Computed values

| Crystal | Symmetry | System | Method | Surface energy [J/m2] |
|---|---|---|---|---|
| CdBeTe₂(320) surface | Pna2₁ | - | r²SCAN+rVV10 | 0.41 |
| Ba₃InRu₂O₉(0001) surface | P6₃/mmc | terminated by half a plane of In, with 3 O beneath | r2SCAN meta-GGA | 0.97 |